DFT results

Se5 Sn6 Te1 (C2/m) / r²SCAN / mean distance from the Sn site to its 6 nearest neighbours: 3.039 Å